Simulation summary

With PET-MAD-S 1.6 (machine-learned potential), we obtain for Hf₄AgZnN₂ in P6̄m2, No. 187 a unit cell volume of 125.9 Å³, a number of atoms in the cell of 8 and a volume per atom of 15.73 Å³.

Calculations on RbBi₂ in Fd3̄m, No. 227 with AM05 yield a unit-cell volume of 866.2 Å³ and a number of formula units Z of 8.

With GGA-PBE, we obtain for GdYAs₂ in R3̄m, No. 166 a unit cell volume (hexagonal axes) of 301.8 Å³ and a number of formula units Z of 3.

With GGA-PBEsol, we obtain for ScInSnAl in Pmmm a unit cell volume (Z = 1) of 83.44 Å³.

With r²SCAN, we obtain for InScO₃ in C2/m, No. 12 a unit-cell volume of 254.4 Å³ and a number of atoms in the cell of 20.

With r²SCAN, we obtain for ScTiCu4In2 in P4/mmm a unit-cell volume of 123.7 Å³, a number of formula units Z of 1 and a volume per atom of 15.46 Å³.

Calculations on NaYAg3Sc3Se8 in R-3m with r²SCAN yield a unit-cell volume (hexagonal axes) of 1089 Å³, a number of atoms in the cell of 48 and a volume per atom of 22.69 Å³.

Calculations on CuZn2Ge in P63/mmc with GGA-PBEsol yield a unit cell volume (8 atoms) of 119.1 Å³.